DFT-HSE06 gives As on Ga's site in luzonite Ga3AlAs4 [P-43m] (remark: further charges may be stable) a zero phonon line (hole capture at charge 0) of 0.99 eV, a relaxation energy (hole capture at charge 0) of 0.13 eV, a mean phonon energy (hole capture at charge 0) of 29 meV, a lower bound on the Huang Rhys factor (hole capture at charge 0) of 4.4, a classical barrier to nonradiative capture (hole capture at charge 0) of 1.48 eV and an emission peak if radiative (hole capture at charge 0) of 0.87 eV.